Calculated properties

calcium tin telluride (Ca$_{3}$SnTe$_{4}$) (Pm$\bar{3}$m) / LDA / conventional cell volume (8 atoms) 245.6 Å³
chalcopyrite copper aluminum disulfide (I$\bar{4}$2d) / BLYP / conventional cell volume (Z = 4) 315.8 Å³
intermetallic Mg$_{4}$Pt$_{5}$Ga (P4/mmm) / r²SCAN / conventional cell volume (10 atoms) 153.4 Å³
AgScO2 (P63/mmc) / BEEF-vdW / conventional cell volume 115.2 Å³ / number of atoms in the cell 8
Cs$_{3}$AuIBr (Imm2) / HSE06 / conventional cell volume (12 atoms) 646.5 Å³
bismuth nickel manganese oxide (R3) / r²SCAN+U / conventional cell volume (hexagonal axes) 355.2 Å³ / number of atoms in the cell 30
rock salt cadmium telluride (Fm$\bar{3}$m) / PBEsol / conventional cell volume 216.5 Å³ / number of atoms in the cell 8 / volume per atom 27.07 Å³
HfGeS (P4/nmm) / r²SCAN / conventional cell volume (6 atoms) 104.2 Å³
MnP-type MoAs (Pnma) / WC / conventional cell volume (8 atoms) 127.9 Å³ / volume per atom 15.99 Å³
AuBe5-type ZrNi5 (F-43m) / PET-OMat-S (machine-learned potential) / conventional cell volume (Z = 4) 298.8 Å³
antiperovskite Mg$_{3}$NP / PBEsol / conventional cell volume 71.70 Å³ / number of formula units Z 1 / volume per atom 14.34 Å³
tantalum germanide (TaGe) (I$\bar{4}$m2) / SevenNet-0 (machine-learned potential) / conventional cell volume 71.82 Å³ / number of atoms in the cell 4 / volume per atom 17.96 Å³